DFT results

According to DFT-r2SCAN, MnFeGa2 (#2) has a formation energy of -0.11 eV per atom.

At the DFT-PBEsol level, TaNbSe5 (P4/nmm) shows a formation energy of -0.31 eV per atom.

At the PET-MAD-S 1.6 (machine-learned potential) level, CdHgSTe (Pmm2) shows a formation energy of -0.46 eV per atom.

At the MS2 level, YNiAgZn (R3m) (remark: doubtful: it includes the strain energy of another functional's geometry) shows a formation energy of -0.24 eV per atom.

According to SevenNet-l3i5 (machine-learned potential), CoSn4 (#68) has a formation energy of -0.08 eV per atom.

At the DFT-HSE06 level, CaAuZn2Ge (#107) shows a formation energy of -0.47 eV per atom.

At the DFT-r2SCAN level, Sc2Mo (#63) shows a formation energy of 0.19 eV per atom.

According to DFT-r2SCAN, Sr2Bi2O5 (#62) has a formation energy of -2.13 eV per atom.

According to DFT-r2SCAN, Ba4SrO4 (#107) has a formation energy of -2.41 eV per atom.

According to DFT (LDA), Li2Se2AsPS2 (#6) (3 + 3 superlattice) has a formation energy of -0.67 eV per atom.

At the r²SCAN+rVV10 level, BaSn4Bi2 (#12) shows a formation energy of -0.21 eV per atom.

At the DFT-r2SCAN level, InAl3As2Sb2 (#6) shows a formation energy of -0.38 eV per atom.